Calculated properties

[r²SCAN] monoclinic ZrTi2Pd4Sb4 [Pm, #6]: distance to the convex hull = 85 meV/atom, cohesive energy = 4.42 eV atom⁻¹, density of states at the Fermi level = 0.23 per eV per atom, band-structure Sommerfeld coefficient γ_band = 6.1 mJ/(mol K²), D_calc = 8.32 g/cc, DFT+SOC formation energy = -0.626 eV atom⁻¹
[r²SCAN] orthorhombic Ti3Ni4Ge2Si2 [Immm, #71]: distance to the convex hull = 12 meV/atom, cohesive energy = 5.25 eV atom⁻¹, density of states at the Fermi level = 0.15 per eV per atom, band-structure Sommerfeld coefficient γ_band = 3.8 mJ/(mol K²), D_calc = 6.64 g/cc
[r²SCAN] orthorhombic CaMg4 [Immm, #71]: distance to the convex hull = 64 meV/atom, cohesive energy = 1.80 eV atom⁻¹, density of states at the Fermi level = 0.55 per eV per atom, band-structure Sommerfeld coefficient γ_band = 6.45 mJ/(mol K²), D_calc = 1.73 g/cc
[r²SCAN] triclinic In2Ga3Sn2 [P-1, #2]: distance to the convex hull = 86 meV/atom, cohesive energy = 2.75 eV atom⁻¹, density of states at the Fermi level = 0.34 per eV per atom, band-structure Sommerfeld coefficient γ_band = 5.60 mJ/(mol K²), D_calc = 6.58 g/cc, DFT+SOC formation energy = 0.086 eV atom⁻¹